Formula  Symmetry  Theory  Result
BiNi₂Y₂Sb  #8  DFT (r2SCAN)  unit cell volume (Z = 4) 521.8 Å³
SrZrPdTe3  P21/m  DFT (r2SCAN)  unit cell volume 339.7 Å³; number of formula units Z 2
CaGe  #63  DFT (PBEsol)  cell volume V (8 atoms) 191.9 Å³
NbVCrAl  Ama2  SevenNet-0 (machine-learned potential)  volume of the conventional unit cell (Z = 4) 235.3 Å³; volume per atom 14.71 Å³
Rh₂CaGe₂  #129  PET-OMat-S (machine-learned potential)  cell volume V (10 atoms) 182.9 Å³; volume per atom 18.29 Å³
Bi₃CuTi₅  #193  r2SCAN+rVV10  conventional cell volume (Z = 2) 332.3 Å³
GaRhRuMn  #160  SevenNet-l3i5 (machine-learned potential)  unit-cell volume (hexagonal axes) 165.4 Å³; number of formula units Z 3
MoWGe₂Si₂  #65  DFT (PBE)  conventional cell volume 174.3 Å³; number of atoms in the cell 12
AuLuSi  #187  DFT (r2SCAN)  unit-cell volume (6 atoms) 113.9 Å³; volume per atom 18.99 Å³
Cu₂Mg Laves phase  -  SevenNet-0 (machine-learned potential)  unit cell volume (Z = 8) 346.6 Å³
silver chromium diselenide (AgCrSe₂)  #186  DFT (r2SCAN)  volume of the unit cell (8 atoms) 169.8 Å³
tungsten mononitride (WN)  #194  SevenNet-l3i5 (machine-learned potential)  unit cell volume 40.58 Å³; number of formula units Z 2